## Ba₃Sr₃AgZn₂ (P6̄2m)
r2SCAN results
partial DOS of Ba 5d states at EF per eV and Ba atom: 0.88
partial DOS of Sr 4d states at EF per eV and Sr atom: 0.85
partial DOS of Ag 4d states at EF per eV and Ag atom: 0.020
partial DOS of Zn 3d states at EF per eV and Zn atom: 0.004

## Sc8P3NS4 (R-3m)
r2SCAN results
partial DOS of Sc 3d states at EF per eV and Sc atom: 0.60
partial DOS of P 3p states at EF per eV and P atom: 0.062
partial DOS of N 2p states at EF per eV and N atom: 0.044
partial DOS of S 3p states at EF per eV and S atom: 0.067